Q: What does r2SCAN+rVV10 give for tetragonal Ir8Cu (I4/mmm)?
A: The electronic density of states near the Fermi level (within about 0.2 eV) is 1.050 states/eV per atom.

Q: What does HSE06 give for monoclinic Sr2YTcO6 (P2_1/c)?
A: The calculated min. direct gap is 1.44 eV.